Calculated properties

Calculations on NiAuF5 (space group C2/c) with r2SCAN+U yield a distance to the next valence band of its spin of 0.13 eV.

With r2SCAN shifted to the HSE06 gap, we obtain for Na2Lu2B2TeO10 (space group P21/c) an onset of direct absorption at 1 per μm of 5.48 eV, a calculated onset above band gap of 0.45 eV, an onset of direct absorption at 10 per μm of 5.88 eV, a direct absorption at 589 nm of 0.00 per μm and an efficiency of an ideal solar cell 0.5 μm thick by direct absorption of 0.0 %.

Calculations on InS (space group P63/mmc) with r2SCAN+rVV10 yield a lattice thermal conductivity in r2SCAN with dispersion forces at 300 K in the best direction of 15.3 W/(m K).

With r2SCAN, we obtain for low-temperature argyrodite Li6AsS5I an energy above hull of 0.0 meV/atom, a cohesive energy of 3.33 eV/atom, a density of 2.50 g/cm³ and a formation energy with spin-orbit coupling of -1.148 eV/atom.

Calculations on Mn2(OH)2BrCl (space group P3m1) with r2SCAN+U+rVV10 yield a mean electron effective mass of 0.38 m_e.

Calculations on Ca2Rh4PtB4 (space group Fmmm) with r2SCAN yield a colour CIELAB (L*) of 77, a colour CIELAB (a*) of 1, a colour CIELAB (b*) of 10 and a colour CIELAB (C*) of 10.

Calculations on Sr2GaTaO6 (space group C2/m) (at 300 K) with r2SCAN yield a lattice thermal conductivity (a) of 4.3 W/(m K), a lattice thermal conductivity (b) of 4.6 W/(m K) and a lattice thermal conductivity (c) of 4.9 W/(m K).

Calculations on ordered Hf0.5Zr1.5Ni (space group Fmm2) with r2SCAN yield an elastic constant (C44) of 15.1 GPa, an elastic constant (C55) of 34.1 GPa and an elastic constant (C66) of 18.4 GPa.

With r2SCAN, we obtain for Hf2Cd (space group I4/mmm) a states at Fermi level with spin-orbit coupling of 0.55 per eV per atom.

Calculations on 2H-WSe2 (space group P63/mmc) (on the r2SCAN+rVV10 structure) with evGW0 yield a calculated least direct gap of 1.98 eV. As measured, it has a smallest direct gap of 1.71 eV (2H, 77 K, A exciton transition energy, exciton binding not added).

Calculations on DyRhGe2 (space group Immm) with r2SCAN (remark: metallic, and in good metals electrons carry most of the heat) yield a bulk over shear modulus of 2.29, a longitudinal sound speed of 4.64 km/s, a transverse sound speed of 2.44 km/s, a mean sound speed of 2.73 km/s, a Debye temperature of 306 K and a minimum lattice thermal conductivity of 0.75 W/(m K).

Calculations on CuZnGe3P5 (space group P1) (temperature: 300) with r2SCAN+rVV10 yield a lattice thermal conductivity along c at 300 K by the Boltzmann equation in r2SCAN of 35.23 W/(m K) and a rise in the lattice thermal conductivity in r2SCAN with dispersion forces at 300 K with one isotope of each element of 8.2 %.

With r2SCAN with HSE06 band edges, we obtain for Sb on Ge's site in Hf3GeO8 (space group P-43m) an emission width at 300 K (hole capture at charge -1) of 0.71 eV.

With r2SCAN, we obtain for Y2NiPd (space group P21/m) (remark: metallic, and in good metals electrons carry most of the heat) a bulk over shear modulus of 3.45, a longitudinal sound speed of 4.16 km/s, a transverse sound speed of 1.90 km/s, a mean sound speed of 2.14 km/s, a Debye temperature of 231 K and a minimum lattice thermal conductivity of 0.58 W/(m K).

Calculations on SmPt3B (space group P4mm) with r2SCAN yield a field gradient Vzz (B) of -0.76 ×10²¹ V/m², a field gradient's asymmetry (B) of 0.00, a quadrupole coupling size (B) of 0.746 MHz and a highest NQR line (B) of 0.373 MHz.

Calculations on CaGeSeO6 (space group P312) with PBEsol yield a bulk modulus of 121 GPa.

With r2SCAN+rVV10, we obtain for C6H6N4O8 (space group P-1) an electron density of states mass of 8.6 m_e, an effective density of conduction states at 300 K of 6.4e+20 per cm³, a distance to the next conduction band of 0.03 eV, a hole mass of 5.8 m_e, a hole density of states mass of 7.9 m_e and an effective density of valence states at 300 K of 5.6e+20 per cm³.

With r2SCAN, we obtain for Cu in dilute solid solution in Ti8C3N4 (space group R-3m) a change of volume by one atom of Cu of 9.2 Å³ and an excess of the heat at saturation over that from the element of 0.00 eV.

With r2SCAN, we obtain for KInSn2Ge3 (space group Cmc21) a net magnetic moment of 0.00 μB/atom.

Calculations on a film of orthorhombic Si2N2O (100) on orthorhombic PbO (100) with r2SCAN+rVV10 yield a shortest distance across of 2.41 Å.

With Boltzmann equation in r2SCAN+rVV10, we obtain for GeAsS (space group P-1) a share of the lattice thermal conductivity that is tunnelling between modes at 300 K by the Boltzmann equation in r2SCAN of 0.51 %, a ratio of the best direction's lattice thermal conductivity to the worst's at 300 K by the Boltzmann equation in r2SCAN of 9.98, a lattice thermal conductivity in its worst direction at 300 K by the Boltzmann equation in r2SCAN of 1.65 W/(m K), a mean width of the phonons, as a share of their frequency, at 300 K by the Boltzmann equation in r2SCAN of 0.87 % and a mean lattice thermal conductivity in r2SCAN with dispersion forces at 300 K of 8.3 W/(m K).

With r2SCAN, we obtain for CaY2Zn (space group P4/mmm) a states at the Fermi level of 0.53 per eV per atom.

Calculations on MnWO4 (space group I-4m2) with r2SCAN+U yield a sizes of spin moments (with spin-orbit coupling, Mn) of 4.14 μB.

Calculations on Ti3MoSi2 (space group P4/mmm) with r2SCAN yield a density of states within about 0.2 eV of the Fermi level of 0.555 states/eV per atom, a Drude plasma energy (mean over directions) of 2.735 eV, a Drude plasma energy (in the basal plane) of 2.538 eV, a Drude plasma energy (along c) of 3.090 eV, a resistivity times mean free path, ρλ (mean over directions) of 20.75 10⁻¹⁶ Ω m² and a resistivity times mean free path, ρλ (in the basal plane) of 23.09 10⁻¹⁶ Ω m².

Calculations on conduction electrons in CaHPO4 (space group P1) with r2SCAN + spin-orbit coupling yield a Seebeck coefficient at 900 K (doping 1e+18 per cm³) of -557 μV/K, a Seebeck coefficient at 900 K (doping 1e+19 per cm³) of -360 μV/K and a Seebeck coefficient at 900 K (doping 1e+20 per cm³) of -174 μV/K.

With HSE06, we obtain for BaCu2SnSe4 (space group Ama2) (temperature: 300) a lattice thermal conductivity in its best direction at 300 K by the Boltzmann equation in HSE06 of 1.30 W/(m K), a mean lattice thermal conductivity with one isotope of each element at 300 K by the Boltzmann equation in HSE06 of 1.15 W/(m K), a share of the heat-carrying phonons' scattering that is by four-phonon collisions at 300 K by the Boltzmann equation in HSE06 of 7.5 %, a free path beyond which half of the heat is carried at 300 K by the Boltzmann equation in HSE06 of 32.7 nm, a lattice thermal conductivity along a at 300 K by the Boltzmann equation in HSE06 of 1.18 W/(m K) and a lattice thermal conductivity along b at 300 K by the Boltzmann equation in HSE06 of 0.94 W/(m K).

With HSE06 + spin-orbit coupling, we obtain for Ga0.25Al0.75As/Ga0.9375In0.0625As on GaAs(001) an electron barrier from the first layer into the second of -0.310 eV, a hole barrier from the first layer into the second of -0.460 eV, a calculated first layer's gap of 1.961 eV and a calculated second layer's gap of 1.191 eV.

With r2SCAN, we obtain for CaTi4(PO4)6 (space group R-3) (at 300 K) a median speed (heat carriers) of 2.4 km/s.

Calculations on CaAl2Sn2 (space group P-3m1) with r2SCAN yield a permittivity at 633 nm (ε1) of 27 and a permittivity at 633 nm (ε2) of 19.

Calculations on the barium vacancy in Ba2CaAl2As4 (space group C2/m) with r2SCAN+rVV10 with HSE06 band edges yield a transition level above valence band (0/-1) of 0.04 eV, a transition level below conduction band (0/-1) of 0.80 eV, a transition level above valence band (-1/-2) of 0.14 eV and a transition level below conduction band (-1/-2) of 0.70 eV.

With r2SCAN + spin-orbit coupling, we obtain for CsAcMnSe3 (space group Cmcm) a magnetic anisotropy constant of 0.087 MJ/m³ and a magnetic anisotropy energy of 0.11 meV per magnetic atom.

Calculations on KBaCoF6 (space group F-43m) with r2SCAN+U yield a lowest optical vibration at Γ of 87 cm⁻¹.